First-principles data

formula & space group & method & result \\
\hline
Hf$_{2}$ZrPb$_{3}$ intermetallic & #65 & r2SCAN & cell volume (Z = 2) 284.0 Å³ \\
lutetium oxide fluoride & #14 & r2SCAN & unit cell volume 159.6 Å³; number of formula units Z 4; volume per atom 13.30 Å³ \\
SrMn$_{3}$Al$_{9}$ intermetallic & #12 & r2SCAN & unit cell volume 431.9 Å³; number of formula units Z 2 \\
NaBiSn2Te4 & P4/mmm & r2SCAN+rVV10 & volume of the unit cell (Z = 1) 250.1 Å³ \\
Ag$_{2}$ZnSiSO$_{3}$ & #7 & r2SCAN & volume of the unit cell (Z = 2) 233.2 Å³ \\
cerium rhodium germanide (Ce$_{3}$Rh$_{2}$Ge$_{7}$) & #12 & r2SCAN & volume of the unit cell (Z = 4) 970.6 Å³; volume per atom 20.22 Å³ \\
niobium chromium nitride (NbCrN) & #129 & PET-OMat-S (machine-learned potential) & unit cell volume 68.11 Å³; number of atoms in the cell 6 \\
Tl$_{4}$SeS$_{3}$ & #42 & r2SCAN & unit cell volume 878.7 Å³; number of formula units Z 4 \\
Ta$_{2}$NiIrPt$_{2}$Zn$_{2}$ & #21 & r2SCAN & unit cell volume (Z = 2) 234.0 Å³; volume per atom 14.62 Å³ \\
Fe2IrB3 & R32 & HSE06 & conventional cell volume (hexagonal axes) 157.8 Å³; number of atoms in the cell 18; volume per atom 8.769 Å³ \\
lutetium aluminum boride (LuAlB$_{4}$) & #65 & r2SCAN & cell volume V 234.5 Å³; number of formula units Z 4 \\
Hg$_{2}$SnGeAs$_{4}$ & #121 & MS1 & volume of the unit cell 431.1 Å³; number of formula units Z 2; volume per atom 26.94 Å³ \\
NaRu2As2 & Pnma & PBEsol & conventional cell volume 396.8 Å³; number of atoms in the cell 20 \\
Ba$_{3}$O$_{2}$(O$_{2}$) & #139 & r2SCAN & volume of the unit cell 275.7 Å³; number of formula units Z 2; volume per atom 19.69 Å³ \\
Ag2TiF6 & P-31m & MS2 & volume of the conventional unit cell 130.1 Å³; number of formula units Z 1; volume per atom 14.46 Å³ \\
Cs2LaInCl6 & Fm-3m & r2SCAN & unit cell volume (40 atoms) 1559 Å³; volume per atom 38.98 Å³ \\
sodium strontium lanthanum sulfide (NaSr$_{2}$LaS$_{4}$) & #10 & r2SCAN+rVV10 & volume of the conventional unit cell 208.6 Å³; number of formula units Z 1 \\
In$_{2}$BP$_{3}$O$_{12}$ & #176 & B3LYP & volume of the unit cell 473.0 Å³; number of atoms in the cell 36 \\
thulium cobalt zinc arsenide (TmCoZn$_{2}$As$_{3}$) & #62 & PBE & cell volume 516.3 Å³; number of atoms in the cell 28; volume per atom 18.44 Å³ \\
Fe$_{2}$Co$_{3}$Ni$_{3}$ intermetallic & #26 & PBEsol & conventional cell volume (Z = 2) 168.8 Å³; volume per atom 10.55 Å³ \\
barium bismuth oxide (Ba$_{2}$Bi$_{2}$O$_{5}$) & #123 & r2SCAN & unit cell volume 162.8 Å³; number of atoms in the cell 9; volume per atom 18.09 Å³ \\
Cu$_{6}$PtGa intermetallic & #123 & PET-OMat-S (machine-learned potential) & volume of the unit cell (8 atoms) 101.8 Å³ \\
TiVP$_{2}$Te$_{6}$ & #5 & rVV10 & unit cell volume 581.5 Å³; number of formula units Z 2 \\
LaIr2Si2 & I4/mmm & PET-OMAD-S (machine-learned potential) & unit-cell volume 172.5 Å³; number of formula units Z 2; volume per atom 17.25 Å³ \\